Q: What does r2SCAN+rVV10 give for Ne in Fm-3m?
A: The number of electrons in occupied 2p states per Ne atom is 6.0 and the Ne 2p-band center vs. VBM (occupied states) is -0.48 eV.

Task: estimate the DFT (r2SCAN) result for Ir₂SnP in P2₁/c.
Answer: number of electrons in occupied 3p states per P atom 3.3 and occupied P 3p band centre relative to EF -6.01 eV

Task: estimate the DFT (r2SCAN) result for LiPd₂AgH₂ in Cmmm.
Answer: number of electrons in occupied 4d states per Pd atom 9.5, occupied Pd 4d band centre relative to EF -3.13 eV, number of electrons in occupied 4d states per Ag atom 9.9, occupied Ag 4d band centre relative to EF -4.78 eV, number of electrons in occupied 1s states per H atom 1.1 and occupied H 1s band centre relative to EF -7.05 eV

Task: estimate the DFT (r2SCAN) result for Yb₂ZnOsO₆ in C2/m.
Answer: number of electrons in occupied 5d states per Os atom 5.4, occupied Os 5d band centre relative to EF -5.24 eV, number of electrons in occupied 2p states per O atom 5.0 and occupied O 2p band centre relative to EF -4.88 eV

Q: What does DFT (r2SCAN) give for discandium trisulfide in Fddd?
A: The number of electrons in occupied 3d states per Sc atom is 1.6, the number of electrons in occupied 3p states per S atom is 4.8 and the S 3p-band center vs. VBM (occupied states) is -2.20 eV.

Q: What does r2SCAN+rVV10 give for Ba₆RhTe₂I₃ in C2/m?
A: The number of electrons in occupied 5p states per Te atom is 5.4, the occupied Te 5p band centre relative to EF is -3.49 eV, the number of electrons in occupied 5p states per I atom is 5.7 and the occupied I 5p band centre relative to EF is -5.35 eV.

Task: estimate the r2SCAN+rVV10 result for VTe₄At in P1̄.
Answer: number of electrons in occupied 6p states per At atom 5.3 and At 6p-band center vs. VBM (occupied states) -1.70 eV

Task: estimate the DFT (r2SCAN) result for LaCeBe₂₆ in F432.
Answer: number of electrons in occupied 5d states per La atom 2.2, occupied La 5d band centre relative to EF -2.52 eV, number of electrons in occupied 4f states per La atom 0.1, occupied La 4f band centre relative to EF -2.09 eV, number of electrons in occupied 5d states per Ce atom 2.3 and occupied Ce 5d band centre relative to EF -2.50 eV